{"formula": "CsReCl6", "sg": "C2/c", "xc": "r2SCAN+rVV10", "Re 5d PDOS at E_F (states/eV/Re atom)": 2.50, "Cl 3p PDOS at E_F (states/eV/Cl atom)": 0.40}
{"formula": "BiInSe2", "sg": "C2/m", "case": "electrons", "xc": "r2SCAN + spin-orbit coupling", "remark": "The undoped crystal's own electrons and holes change the coefficient by 10 μV/K or more up to 10²⁰ per cm³ at 300 K, up to 10²⁰ at 600 K and up to 10²⁰ at 900 K, and the second set's often at heavier doping and lower temperature too. Those values, of which some even have their sign reversed, hang on the overlap, and on giving electrons and holes the same relaxation time. r2SCAN can close a real gap. HSE06 gives these bands no gap", "maximum PF/τ at 300 K [×10¹⁰ W/(m K² s)]": 1.9, "maximum PF/τ at 600 K [×10¹⁰ W/(m K² s)]": 6.6, "maximum PF/τ at 900 K [×10¹⁰ W/(m K² s)]": 12}
{"formula": "RhNbF8", "sg": "P-1", "xc": "r2SCAN+rVV10", "ρ [g/cc]": 4.30, "formation energy with respect to competing phases [meV per atom]": 19, "cohesion energy [eV/atom]": 4.70}
{"formula": "HfZrGe", "sg": "P-62m", "xc": "r²SCAN", "shortest Hf–Ge bond length [Å]": 2.67, "shortest Zr–Ge bond length [Å]": 2.94}